Simulation summary

Calculations on TlNbH₂Cl₈ in P-1, no. 2 with r2SCAN+rVV10 shifted to the HSE06 gap yield a refractive index extrapolated to infinite wavelength of 2.03, an electronic contribution to the dielectric constant of 4.13, a real refractive index (589 nm) of 2.16, a long-wavelength birefringence of 0.113, a birefringence Δn at 589 nm of 0.146 and a νd of 9.0.

With r2SCAN, we obtain for Sc₁₇RuMo₂SbO₃₆ in P1, no. 1 a density of 4.54 g/cm^3, an E_compound − E_competing phases of 28 meV per atom and a cohesive energy of 6.67 eV atom⁻¹.

With r2SCAN, we obtain for Ti2GeN in P63/mmc an imaginary part of the interband dielectric function at 3 eV of 13 and an imaginary part of the interband dielectric function at 5 eV of 8.9.

With r2SCAN, we obtain for K₂Zn₂ZrS₅ (potassium zinc zirconium sulfide) in Cmc2₁, no. 36 a V/N of 24 A^3/atom.

Calculations on orthorhombic Ag₂BaSnS₄(100) on rhombohedral CaCN₂(01-12) with r2SCAN+rVV10 yield a work per unit area to separate the interface into two free surfaces of 0.355 J m-2, a smallest cross-interface atomic separation of 2.20 Å and an interface dipole potential of 1.08 eV.

With DD-RSH-CAM, we obtain for nitrogen-site sulfur in Ti₃O₃N₂ in Cmcm, no. 63 (remark: further charges may be stable) a charge-state transition level (+1/0) referenced to the VBM of 3.23 eV and a charge-state transition level (+1/0) under the CBM of 0.01 eV.

Calculations on La₃AlS₆ (lanthanum aluminum sulfide) in Cmc2₁, no. 36 with r2SCAN (remark: signs depend on the cell's orientation) yield a second-order NLO tensor element d33 of -6.01 pm/V, a second-order NLO tensor element d31 of 3.97 pm/V and a second-order NLO tensor element d32 of 2.98 pm/V.

Calculations on CaZrTi2O7 in C2/c with r2SCAN yield an avg. Bader vol. (Ca) of 11.3 Å^3, an avg. Bader vol. (Zr) of 10.1 Å^3, an avg. Bader vol. (Ti) of 7.0 Å^3 and an avg. Bader vol. (O) of 13.1 Å^3.